First-principles data

We ran PBEsol+DMFT on Mo1 Ru1 [Pmmn] and found that its Sommerfeld coefficient is 5.208 mJ/(mol K²). We ran DFT-r2SCAN on ordered Ti2Ga2.5Al0.5 [P4/m] and found that its E_above_hull is 8 meV per atom, its energy of cohesion is 4.15 eV/atom, its Fermi-level density of states is 0.55 per eV per atom, its band value of the electronic specific heat coefficient is 6.45 mJ/(mol K²) and its density ρ is 6.10 g cm⁻³.